[r2SCAN] SrRuSn4 (I4/mcm): unit-cell volume = 642.0 Å³, number of formula units Z = 4
[PET-OMAD-S (machine-learned potential)] TiSO5 (Pnma): conventional cell volume (28 atoms) = 384.5 Å³
[SevenNet-0 (machine-learned potential)] rutile VO2 (P42/mnm): conventional cell volume = 62.33 Å³, number of atoms in the cell = 6, volume per atom = 10.39 Å³
[r2SCAN+rVV10] Cu2K2Te5 (Cmcm): cell volume V = 1042 Å³, number of atoms in the cell = 36, volume per atom = 28.95 Å³
[LDA] Y4NO3 (Pm-3m): cell volume = 106.5 Å³, number of formula units Z = 1, volume per atom = 13.31 Å³
[r2SCAN] rocksalt indium monophosphide (Fm-3m): unit cell volume (Z = 4) = 165.9 Å³
[r2SCAN] Li2Ba2SbAs (P-6m2): unit cell volume = 178.0 Å³, number of atoms in the cell = 6
[PET-OMAD-S (machine-learned potential)] ScAlN2 (P4/mmm): cell volume = 39.65 Å³, number of formula units Z = 1, volume per atom = 9.913 Å³
[PBEsol] barium titanium trisulfide (BaTiS3) (P4mm): cell volume = 108.0 Å³, number of formula units Z = 1
[optB88-vdW] Sn2Ca2GeP (P4mm): volume of the conventional unit cell (Z = 1) = 166.3 Å³, volume per atom = 27.72 Å³
[MACE-MPA-0 (machine-learned potential)] CoNiCu (P3m1): unit cell volume (3 atoms) = 33.77 Å³
[r2SCAN] Al6Si5 (R-3c): volume of the conventional unit cell (hexagonal axes) = 1272 Å³, number of atoms in the cell = 66